Simulation summary

Q: What does PBEsol+DMFT at 600 K, paramagnetic give for Ca2TiVN4 in P21/m, #11 (double counting: following, bands: pbesol, kelvin: 600)?
A: The paramagnet's gap by DMFT is 0.0 eV, the mass enhancement by DMFT is 1.37, the electronic heat capacity coefficient γ by DMFT, per formula unit is 7.2 mJ/(mol K²), the paramagnet's largest lasting local moment along one axis by DMFT is 0.30 μB and the largest instantaneous local moment along one axis by DMFT is 1.64 μB.

Q: What does r2SCAN+DMFT at 600 K, paramagnetic give for cubic perovskite strontium cobaltate in Pm-3m, #221 (double counting: following, bands: r2scan, kelvin: 600)?
A: The paramagnet's gap by DMFT is 0.0 eV, the lasting local moment by DMFT is 0.90 μB and the instantaneous local moment by DMFT is 1.55 μB.

Task: estimate the PBEsol+DMFT at 600 K with a fixed double counting, paramagnetic result for Ti2Mn3Fe in P63/mmc, #194 (double counting: fixed, bands: pbesol, kelvin: 600).
Answer: paramagnet's gap by DMFT 0.0 eV, mass enhancement by DMFT 1.65, electronic heat capacity coefficient γ by DMFT, per formula unit 38.0 mJ/(mol K²), paramagnet's largest lasting local moment along one axis by DMFT 0.68 μB and largest instantaneous local moment along one axis by DMFT 2.17 μB

Q: What does r2SCAN+DMFT at 600 K with a fixed double counting, paramagnetic give for Ca2VMoN4 in P63/mmc, #194 (double counting: fixed, bands: r2scan, kelvin: 600)?
A: The paramagnet's gap by DMFT is 0.0 eV, the mass enhancement by DMFT is 1.50, the electronic heat capacity coefficient γ by DMFT, per formula unit is 13.8 mJ/(mol K²), the paramagnet's largest lasting local moment along one axis by DMFT is 0.49 μB and the largest instantaneous local moment along one axis by DMFT is 1.69 μB.

Q: What does PBEsol+DMFT at 600 K with U = 4.5 eV and a fixed double counting, paramagnetic give for V9InSn2 in P42/mmc (u: 4.5, double counting: fixed, bands: pbesol, kelvin: 600)?
A: The paramagnet's gap by DMFT is 0.0 eV, the mass enhancement by DMFT is 1.53, the electronic heat capacity coefficient γ by DMFT, per formula unit is 86.1 mJ/(mol K²), the paramagnet's largest lasting local moment along one axis by DMFT is 0.60 μB and the largest instantaneous local moment along one axis by DMFT is 2.03 μB.

Task: estimate the PBEsol+DMFT at 600 K with a fixed double counting, paramagnetic result for Ti3Sn in Pm-3m, #221.
Answer: paramagnet's gap by DMFT 0.0 eV, mass enhancement by DMFT 1.37, electronic heat capacity coefficient γ by DMFT, per formula unit 18.7 mJ/(mol K²), largest instantaneous local moment along one axis by DMFT 1.70 μB and paramagnet's largest lasting local moment along one axis by DMFT 0.39 μB

Task: estimate the r2SCAN+DMFT at 600 K, paramagnetic result for Nb13V2O15 in P4/mmm (double counting: following, bands: r2scan, kelvin: 600).
Answer: paramagnet's gap by DMFT 0.0 eV, lasting local moment by DMFT 1.81 μB and instantaneous local moment by DMFT 2.35 μB

Task: estimate the PBEsol+DMFT at 600 K with a fixed double counting, paramagnetic result for HfMoFe4Ga2 in P4/mmm, #123 (double counting: fixed, bands: pbesol, kelvin: 600).
Answer: paramagnet's gap by DMFT 0.0 eV, paramagnet's largest lasting local moment along one axis by DMFT 0.28 μB and largest instantaneous local moment along one axis by DMFT 1.78 μB

Q: What does r2SCAN+DMFT at 600 K with a fixed double counting, paramagnetic give for Li2NiN in P-3m1, #164 (double counting: fixed, bands: r2scan, kelvin: 600)?
A: The paramagnet's gap by DMFT is 0.0 eV, the paramagnet's largest lasting local moment along one axis by DMFT is 0.21 μB and the largest instantaneous local moment along one axis by DMFT is 1.07 μB.

Task: estimate the r2SCAN+DMFT at 600 K with a fixed double counting, paramagnetic result for MnOs in Pm-3m (double counting: fixed, bands: r2scan, kelvin: 600).
Answer: paramagnet's gap by DMFT 0.0 eV and largest instantaneous local moment along one axis by DMFT 2.94 μB

Q: What does PBEsol+DMFT at 600 K with a fixed double counting, paramagnetic give for Ni3IrTe8 in C2/m, #12?
A: The paramagnet's gap by DMFT is 0.0 eV, the mass enhancement by DMFT is 1.11, the electronic heat capacity coefficient γ by DMFT, per formula unit is 14.8 mJ/(mol K²), the instantaneous local moment by DMFT is 1.009 μB and the lasting local moment by DMFT is 0.08 μB.

Task: estimate the r2SCAN+DMFT at 600 K, paramagnetic result for RuIr3O8 in Immm, #71 (double counting: following, bands: r2scan, kelvin: 600).
Answer: paramagnet's gap by DMFT 0.0 eV, mass enhancement by DMFT 1.12, electronic heat capacity coefficient γ by DMFT, per formula unit 16.4 mJ/(mol K²), paramagnet's largest lasting local moment along one axis by DMFT 0.27 μB and largest instantaneous local moment along one axis by DMFT 1.39 μB

Task: estimate the r2SCAN+DMFT at 600 K with a fixed double counting, paramagnetic result for Fe5CoGa2 in Pbam, #55 (double counting: fixed, bands: r2scan, kelvin: 600).
Answer: paramagnet's gap by DMFT 0.0 eV, paramagnet's largest lasting local moment along one axis by DMFT 1.70 μB and largest instantaneous local moment along one axis by DMFT 2.28 μB

Task: estimate the r2SCAN+DMFT at 600 K with a fixed double counting, paramagnetic result for V12FeSi3 in Pmmm, #47 (double counting: fixed, kelvin: 600).
Answer: paramagnet's gap by DMFT 0.0 eV, mass enhancement by DMFT 1.22 and paramagnet's largest lasting local moment along one axis by DMFT 0.17 μB

Q: What does PBEsol+DMFT at 600 K with a fixed double counting, paramagnetic give for Mn6Co5Ga in Cmmm, #65?
A: The paramagnet's gap by DMFT is 0.0 eV, the largest instantaneous local moment along one axis by DMFT is 3.55 μB and the paramagnet's largest lasting local moment along one axis by DMFT is 3.35 μB.

Task: estimate the r2SCAN+DMFT at 600 K with a fixed double counting, paramagnetic result for VCrAl in P-3m1 (double counting: fixed, bands: r2scan, kelvin: 600).
Answer: paramagnet's gap by DMFT 0.0 eV, lasting local moment by DMFT 1.62 μB and instantaneous local moment by DMFT 2.57 μB

Task: estimate the r2SCAN+DMFT at 600 K with a fixed double counting, paramagnetic result for YCr2Si2 in I4/mmm (double counting: fixed, bands: r2scan, kelvin: 600).
Answer: paramagnet's gap by DMFT 0.0 eV, lasting local moment by DMFT 1.38 μB and instantaneous local moment by DMFT 2.42 μB

Q: What does r2SCAN+DMFT at 600 K with a fixed double counting, paramagnetic give for Ti4Mn in P213 (double counting: fixed, bands: r2scan, kelvin: 600)?
A: The paramagnet's gap by DMFT is 0.0 eV, the mass enhancement by DMFT is 1.29, the electronic heat capacity coefficient γ by DMFT, per formula unit is 25.9 mJ/(mol K²), the paramagnet's largest lasting local moment along one axis by DMFT is 0.65 μB and the largest instantaneous local moment along one axis by DMFT is 2.16 μB.